Calculated properties

Task: estimate the DFT (r2SCAN) result for Rb₂H₄SeSI₂ (Pmm2).
Answer: cell volume (10 atoms) 336.4 Å³

Q: What does MACE-MPA-0 (machine-learned potential) give for Li5PTe (P4/mmm)?
A: The cell volume (7 atoms) is 121.3 Å³.

Task: estimate the DFT (PBEsol) result for Hf2C (R-3m).
Answer: cell volume (hexagonal axes) 143.1 Å³, number of atoms in the cell 9 and volume per atom 15.90 Å³

Q: What does DFT (r2SCAN) give for Ba2MoO4 (I4/mmm)?
A: The cell volume is 219.7 Å³ and the number of formula units Z is 2.